Calculated properties

Q: What does r2SCAN+U give for monoclinic SrThV2O6 (strontium thorium vanadium oxide) (P2_1/m, #11)?
A: The volume is 12.1 Å³/atom.